[r²SCAN] trigonal Ba3Pb2ThO9 [P-3m1, no. 164]: conventional cell volume (15 atoms) = 252.9 Å³
[GGA-PBEsol] orthorhombic NiPd3Au2Zn2 [Fmmm, no. 69]: unit cell volume (32 atoms) = 459.6 Å³
[r²SCAN] CaTaAs2 [R-3m]: conventional cell volume (hexagonal axes) = 253.4 Å³, number of formula units Z = 3
[r²SCAN] CsPbSiO3F [P-6m2]: unit cell volume (7 atoms) = 141.4 Å³
[rev-vdW-DF2] tetragonal Al5PtPd2 [I4/mmm, no. 139]: conventional cell volume (Z = 2) = 235.4 Å³
[PET-OMat-S (machine-learned potential)] MgCu2-type HoAl2 (remark: not the ground state): unit cell volume (Z = 8) = 482.1 Å³, volume per atom = 20.09 Å³
[HSE06] In4N3As [P3m1]: unit cell volume (8 atoms) = 145.0 Å³
[PET-OMat-S+D3(BJ) (machine-learned potential)] trigonal SnMo3S7Te [P3m1, no. 156]: volume of the conventional unit cell = 230.7 Å³, number of atoms in the cell = 12